DFT results

r²SCAN+rVV10 predicts that Sr2SbCl in No. 141 has a number of electrons in occupied 5s states per Sb atom of 1.8, an occupied Sb 5s band centre relative to the VBM of -8.08 eV, a number of electrons in occupied 5p states per Sb atom of 5.0, an occupied Sb 5p band centre relative to the VBM of -1.15 eV, a number of electrons in occupied 3p states per Cl atom of 5.8 and an occupied Cl 3p band centre relative to the VBM of -5.42 eV.